| crystal | symmetry | functional | result |
|---|---|---|---|
| Cs7O | P-6m2 | r2SCAN | unit cell volume (Z = 3) 2255 Å³ |
| marcasite-type OsP₂ | Pnnm | r2SCAN | volume of the conventional unit cell 88.68 Å³; number of formula units Z 2 |
| Cr₂Mo₃ | P4/mmm | mBEEF | volume of the unit cell 137.1 Å³; number of atoms in the cell 10 |
| HgZn4Te3S2 | P1 | PBEsol | unit cell volume 251.3 Å³; number of formula units Z 1 |
| Hg₃Sb₂ | Pn3̄m | r2SCAN | volume of the unit cell (10 atoms) 318.4 Å³ |
| FeNa₄O₃ | C2/m | r2SCAN | conventional cell volume 554.9 Å³; number of formula units Z 4; volume per atom 17.34 Å³ |
| Re₃V | Cmmm | PET-OMat-S (machine-learned potential) | unit cell volume (Z = 2) 117.7 Å³; volume per atom 14.71 Å³ |
| FeSb₂Y | P4/nmm | r2SCAN | unit-cell volume 184.9 Å³; number of atoms in the cell 8 |